DFT results

| Formula | Space group | Method | Compression modulus [GPa] | experiment |
|---|---|---|---|---|
| CaNiCuZn | R3m | DFT-r2SCAN | 66 | - |
| triclinic Fe7Sb10O18Br8 | P-1 | r²SCAN+U+rVV10 | 32 | - |
| Li3Mn4CoNi4Ge4 | P-43m | DFT-r2SCAN | 130 | - |
| monoclinic Li2Cd2O3 (lithium cadmium oxide) | C2/m | DFT-r2SCAN | 74 | - |
| rhombohedral Bi | R-3m | rVV10 | 33 | bulk modulus = 33 GPa (298 K) |
| orthorhombic intermetallic VW2Ir3 | Pmmm | DFT-r2SCAN | 339 | - |
| FePd6Cu2 | Fmmm | EAM (force field) | 172 | - |
| orthorhombic Y4Mg3Si2 (yttrium magnesium silicide) | Amm2 | DFT-r2SCAN | 54 | - |
| tetragonal Y5AlTe4 (yttrium aluminum telluride) | I4/m | DFT-r2SCAN | 60 | - |
| monoclinic Ge4SiS6 | Cc | r²SCAN+rVV10 | 19 | - |
| SrAlZn2Si2 | P-3m1 | DFT-PBEsol | 63 | - |
| monoclinic BaMn3O6 (barium manganese oxide) | C2/m | DFT-r2SCAN | 140 | - |
| tetragonal intermetallic TiTaWAg | P4mm | MACE-MPA-0 (machine-learned potential) | 150 | - |
| TlCoF3 | Pm-3m | r²SCAN+U | 85 | - |
| InN | F-43m | DFT-PBEsol | 135 | InN (wurtzite, P63mc): bulk modulus = 139 GPa (X-ray) |
| hexagonal Cr2ZnN (chromium zinc nitride) | P6_3/mmc | DFT-PBEsol | 147 | - |
| tetragonal intermetallic V5MoMn4 | P4/mmm | DFT-PBEsol | 258 | - |
| orthorhombic Al3B2As5 | Imm2 | PET-MAD-S 1.6 (machine-learned potential) | 85 | - |
| ErSb24As7S48 | Cm | r²SCAN+rVV10 | 27 | - |
| monoclinic La4AgO7 (lanthanum silver oxide) | C2/m | DFT-r2SCAN | 118 | - |
| hexagonal La2PdSb2 (lanthanum palladium antimonide) | P6_3mc | r²SCAN+rVV10 | 73 | - |
| ScRuPdZn | Pmmm | DFT-r2SCAN | 158 | - |
| YAsSe4 | P-1 | r²SCAN+rVV10 | 21 | - |
| monoclinic Sr2Fe2Ge2C | C2/m | DFT-r2SCAN | 48 | - |